Simulation summary

ordered Sc$_{0.6}$In$_{0.4}$N in No. 166 by GGA-PBE → cell volume (hexagonal axes, 30 atoms) 364.0 Å³